DFT results

ordered Cd0.375Hg0.125Zn0.5S in R3m, #160 by Stillinger-Weber (force field) -> unit cell volume (hexagonal axes, 48 atoms) 1065 Å³
La2TiVO6 in Fm-3m, #225 by DFT-LDA -> unit cell volume (40 atoms) 453.1 Å³, volume per atom 11.33 Å³
ordered SrLaAgSe1.5S1.5 in Cm, #8 by r2SCAN meta-GGA -> unit cell volume 639.4 Å³, number of atoms in the cell 24
Ta3RhCo4Ir4 in P2/m by r2SCAN meta-GGA -> unit cell volume (Z = 1) 162.0 Å³, volume per atom 13.50 Å³
MoAu2 in Cmcm, #63 by EAM (force field) -> unit cell volume 208.1 Å³, number of atoms in the cell 12
Ta2W4Mo in R-3m, #166 by r2SCAN+SOC -> unit cell volume (hexagonal axes, 21 atoms) 343.6 Å³
Sr6HfO8 in Fm-3m, #225 by HSE06 hybrid DFT -> unit cell volume (60 atoms) 1037 Å³
KF2 in R-3m, #166 by MACE-MPA-0+D3(BJ) (machine-learned potential) -> unit cell volume (hexagonal axes, 18 atoms) 400.9 Å³
potassium metasilicate in Cmcm, #63 by r2SCAN meta-GGA -> unit cell volume (Z = 4) 396.2 Å³
ordered MgGe0.5Si0.5O3 in Cc, #9 by SevenNet-l3i5 (machine-learned potential) -> unit cell volume 469.9 Å³, number of atoms in the cell 40
Al3P2As in Imm2, #44 by GFN1-xTB (tight binding) -> unit cell volume (12 atoms) 257.0 Å³, volume per atom 21.42 Å³
cubic V4GaSe8 by DFT (PBEsol) -> unit cell volume (52 atoms) 1015 Å³